{"compound": "In3Al2P4N", "space_group": "No. 160", "method": "PET-MAD-S 1.6 (machine-learned potential)", "conventional cell volume (hexagonal axes) [Å³]": 642.1, "number of formula units Z": 3, "volume per atom [Å³]": 21.40}
{"compound": "CuSi26C27", "space_group": "No. 216", "method": "r²SCAN", "conventional cell volume (216 atoms) [Å³]": 2244, "volume per atom [Å³]": 10.39}
{"compound": "Ca2Ga2O5", "space_group": "No. 46", "method": "r²SCAN", "conventional cell volume (Z = 4) [Å³]": 434.5}
{"compound": "RbY(TeO3)2", "space_group": "Pnma", "method": "vdW-DF2", "conventional cell volume (40 atoms) [Å³]": 779.6}
{"compound": "GaAs", "space_group": "P63/mmc", "method": "GGA-PBE", "conventional cell volume [Å³]": 79.39, "number of formula units Z": 2}
{"compound": "FeSi-type RuSi", "space_group": "P213", "method": "GGA-PBEsol", "conventional cell volume [Å³]": 103.3, "number of atoms in the cell": 8}
{"compound": "CoPtAl5", "space_group": "No. 8", "method": "GGA-PBE", "conventional cell volume (14 atoms) [Å³]": 203.2}
{"compound": "Mg4CdZnS6", "space_group": "No. 10", "method": "HSE06", "conventional cell volume [Å³]": 214.0, "number of formula units Z": 1}
{"compound": "La2YCu3O6", "space_group": "C2/m", "method": "GGA-PBEsol", "conventional cell volume (24 atoms) [Å³]": 403.1, "volume per atom [Å³]": 16.80}
{"compound": "Sn2GeTe3", "space_group": "No. 164", "method": "GGA-PBE", "conventional cell volume (Z = 1) [Å³]": 186.1, "volume per atom [Å³]": 31.02}
{"compound": "CSi3", "space_group": "No. 160", "method": "GFN1-xTB (tight binding)", "conventional cell volume (hexagonal axes) [Å³]": 195.3, "number of atoms in the cell": 12}
{"compound": "A15 Mo3Ge", "method": "rev-vdW-DF2", "conventional cell volume (Z = 2) [Å³]": 120.6}
{"compound": "NbVB2", "space_group": "No. 26", "method": "GGA-PBEsol", "conventional cell volume [Å³]": 81.05, "number of atoms in the cell": 8}
{"compound": "Li3CdF6", "space_group": "No. 146", "method": "r²SCAN", "conventional cell volume (hexagonal axes, 30 atoms) [Å³]": 317.7}
{"compound": "RuSiI", "space_group": "No. 129", "method": "optB86b-vdW", "conventional cell volume [Å³]": 162.6, "number of formula units Z": 2, "volume per atom [Å³]": 27.10}
{"compound": "LaCu4P2", "space_group": "P42/mnm", "method": "LDA", "conventional cell volume (14 atoms) [Å³]": 199.2}